Calculated properties

- Ti3Ru2Ir (I4/mmm), -1.2% biaxial strain in the (001) plane: PBEsol+DMFT largest lasting moment of a d shell in the paramagnet 0.095 μB, largest instantaneous moment of a d shell 1.568 μB, mass enhancement of the quasiparticles 1.137
- trigonal Ir2NiSi6 (P-3m1, No. 164): PBEsol+DMFT largest lasting moment of a d shell in the paramagnet 0.019 μB, largest instantaneous moment of a d shell 0.981 μB, mass enhancement of the quasiparticles 1.013
- monoclinic CoPtNiAl (Cm, No. 8): PBEsol+DMFT largest lasting moment of a d shell in the paramagnet 0.648 μB, largest instantaneous moment of a d shell 1.522 μB
- rhombohedral Hf2ZrFe9 (R-3m, No. 166): PBEsol+DMFT largest lasting moment of a d shell in the paramagnet 1.348 μB, largest instantaneous moment of a d shell 2.173 μB
- rhombohedral PtNiPb2O6 (R3, No. 146): PBEsol+DMFT (remark: not the ground state) largest lasting moment of a d shell in the paramagnet 1.829 μB, largest instantaneous moment of a d shell 1.885 μB
- tetragonal Sc4FeCo3 (I4/mmm, No. 139): PBEsol+DMFT largest lasting moment of a d shell in the paramagnet 0.370 μB, largest instantaneous moment of a d shell 1.681 μB, mass enhancement of the quasiparticles 1.383
- trigonal TiNb3Co8 (P3m1, No. 156): PBEsol+DMFT largest lasting moment of a d shell in the paramagnet 0.386 μB, largest instantaneous moment of a d shell 1.769 μB
- monoclinic Co2Pd2Ni3 (Cm, No. 8): PBEsol+DMFT largest lasting moment of a d shell in the paramagnet 1.625 μB, largest instantaneous moment of a d shell 1.882 μB
- tetragonal Ta4Mo (I4/m, No. 87): PBEsol+DMFT largest lasting moment of a d shell in the paramagnet 0.070 μB, largest instantaneous moment of a d shell 1.700 μB, mass enhancement of the quasiparticles 1.011
- tetragonal CoZn3 (I4/mmm, No. 139): PBEsol+DMFT largest lasting moment of a d shell in the paramagnet 0.406 μB, largest instantaneous moment of a d shell 1.336 μB, mass enhancement of the quasiparticles 1.652
- CoPtNi2Al2 (P4mm): PBEsol+DMFT largest lasting moment of a d shell in the paramagnet 0.754 μB, largest instantaneous moment of a d shell 1.545 μB
- cubic WMn2Ga (Fm-3m, No. 225): PBEsol+DMFT largest lasting moment of a d shell in the paramagnet 0.896 μB, largest instantaneous moment of a d shell 2.194 μB, mass enhancement of the quasiparticles 1.993